DFT results

Formula  Space group  Functional  Intraband plasma frequency [eV]  Root-mean-square Fermi velocity [×10⁵ m/s]  λ × ρ0 [×10⁻¹⁶ Ω m²]  ħω_p,min [eV]  Largest principal plasma frequency [eV]  ρ × λ (best axis) [×10⁻¹⁶ Ω m²]
rhombohedral Au2Cu2Hf  R-3m  r²SCAN  5.84  6.74  10.3  5.09  6.18  9.26
orthorhombic SrTe4Zr  Cmcm  r2SCAN+rVV10  2.76  4.70  42.5  0.99  4.52  19.8
orthorhombic LiN2PtSr2  Pmmm  r²SCAN  3.77  8.18  28.3  0.45  6.47  9.59
hexagonal RuTi5  P6_3/mmc  r²SCAN  2.14  1.74  20.2  2.09  2.24  18.7
monoclinic La5Se6Y  C2/m  r2SCAN+rVV10  4.84  6.25  14.1  4.75  4.94  13.7
BaSrPd2  Pmc21  r²SCAN  1.13  2.89  120  0.89  1.44  75.1
orthorhombic Ag5GaY6  Cmmm  r²SCAN  3.18  3.95  20.6  2.98  3.34  18.9
tetragonal Ga4Ru5Ti  P4/mmm  r²SCAN  5.58  4.66  8.79  4.00  6.22  7.33
Sr2Pd2Ge  Fdd2  r²SCAN  0.93  3.16  202  0.67  1.28  130
La4YAu5  P4/mmm  r²SCAN  4.62  5.51  13.6  3.46  5.10  11.5
monoclinic CoPt3V  C2/c  r²SCAN  2.44  2.07  20.0  1.66  3.44  11.8
tetragonal Au2NbPd9  P4/mmm  r²SCAN  3.35  2.79  14.9  3.17  3.44  14.2
orthorhombic PdPt14Zn  Amm2  r²SCAN  4.79  2.97  7.38  2.90  5.51  5.90
tetragonal Ag4F10Pu  I4/m  r2SCAN+U  0.52  0.54  107  0.40  0.70  67.2
monoclinic BiLa4Se2Si  P2/m  r2SCAN+rVV10  3.11  6.20  31.7  2.99  3.21  30.3
rhombohedral Al9CaSr2  R-3m  r²SCAN  4.07  5.92  19.0  3.81  4.20  18.2
tetragonal ordered Mg2In2.5Al0.5  P4/mmm  r²SCAN  8.46  12.9  9.37  7.37  8.95  8.57
monoclinic AlSe2TeY4  P2/m  r2SCAN+rVV10  3.38  5.49  25.4  2.93  3.80  21.9
tetragonal CuPdScSi2  I-4m2  r²SCAN  5.36  7.41  13.0  4.79  6.34  9.29
monoclinic Mo3Ta4Ti4  C2/m  r²SCAN  3.45  2.80  12.7  2.54  4.22  8.59
La8PSe4S3  R-3m  r2SCAN+rVV10  3.49  5.16  21.9  2.87  3.77  19.3
rhombohedral GdSn4Ti6  R-3m  r²SCAN  2.49  2.91  25.0  1.84  2.76  21.3
tetragonal CrO6PdTe  P4_2nm  r²SCAN  2.11  3.59  41.2  0.15  2.58  27.5
Y2Se  Cmcm  r2SCAN+rVV10  2.62  3.30  24.7  2.24  2.85  21.3